orthorhombic Zr$_{3}$C$_{2}$N (space group Immm)
functional: DFT-PBE
cell volume V (Z = 2): 153.2 Å³
volume per atom: 12.76 Å³

rhombohedral PbCd$_{5}$S$_{6}$ (space group R3)
functional: SevenNet-0 (machine-learned potential)
volume of the unit cell (hexagonal axes): 995.2 Å³
number of formula units Z: 3

MgAl2O4 spinel (space group Fd-3m)
functional: LAK
volume of the unit cell: 531.4 Å³
number of atoms in the cell: 56

Cd3Te2S (space group P3m1)
functional: r²SCAN+rVV10
volume of the conventional unit cell (6 atoms): 187.3 Å³

monoclinic LaScNi$_{2}$Ga$_{2}$ (space group C2/m)
functional: PET-OMat-S (machine-learned potential)
conventional cell volume: 222.5 Å³
number of atoms in the cell: 12

rhombohedral Ra$_{2}$NCl (space group R-3m)
functional: r²SCAN+rVV10
cell volume (hexagonal axes, 12 atoms): 359.4 Å³

rhombohedral Ti$_{3}$Mo$_{3}$PtAl (space group R3)
functional: DFT-r2SCAN
unit cell volume (hexagonal axes): 373.6 Å³
number of formula units Z: 3

tetragonal Fe$_{2}$Co (space group I4/mmm)
functional: DFT-PBEsol
volume of the unit cell (Z = 2): 66.28 Å³